compound  symmetry  functional  result
KNO3 phase IV  Pnma  HSE  theoretical least direct gap 5.49 eV; theoretical band gap with spin-orbit coupling 5.48 eV
triclinic Bi1 Cl8 Ge2 K1  P-1  r²SCAN+rVV10  theoretical least direct gap 3.19 eV; theoretical band gap with spin-orbit coupling 2.18 eV
Tl2CaSnCl6  R3  r²SCAN+rVV10  theoretical least direct gap 3.41 eV; theoretical band gap with spin-orbit coupling 3.24 eV
cubic Cd1 Sc2 Se4  Fd-3m  HSE  theoretical least direct gap 1.37 eV; theoretical band gap with spin-orbit coupling 1.22 eV
trigonal Be2 Ca1 P2  P-3m1  HSE  theoretical least direct gap 2.18 eV
tetragonal Ba1 Rb2 Sn1 Te4  I-42m  HSE  theoretical least direct gap 1.77 eV; theoretical band gap with spin-orbit coupling 1.56 eV; theoretical least direct gap with spin-orbit coupling 1.70 eV
monoclinic F7 I1 K2  C2/c  HSE  theoretical least direct gap 5.02 eV; theoretical band gap with spin-orbit coupling 4.78 eV; theoretical least direct gap with spin-orbit coupling 4.84 eV
triclinic C16H20N10O8Zn  P-1  HSE  theoretical least direct gap 4.55 eV; theoretical band gap with spin-orbit coupling 4.51 eV